Simulation summary

Q: What does r2SCAN meta-GGA give for As1 B2 Sb1 [R3m] (-3% strain applied along the [1-100] axis)?
A: The strain energy per atom is 11.80 meV per atom and the σ (uniaxial, tension positive) is -7.938 GPa.

Task: estimate the PET-OMAD-S (machine-learned potential) result for C1 Si7 [P-4m2] (-1.6% biaxial strain parallel to (110)).
Answer: strain energy per atom 4.691 meV per atom and avg. in-plane stress (+ = tension) -2.820 GPa

Q: What does CHGNet 0.3.0 (machine-learned potential) give for Mg3 S2 Te1 [P-3m1] (-1% strain applied along the [11-20] axis)?
A: The strain energy per atom is 0.315 meV per atom and the σ (uniaxial, tension positive) is -0.576 GPa.

Task: estimate the PET-OMat-S (machine-learned potential) result for Al1 As3 Ga2 In1 Sb1 [Cm] (+2% biaxial strain parallel to (100)).
Answer: strain energy per atom 7.876 meV per atom and avg. in-plane stress (+ = tension) 2.274 GPa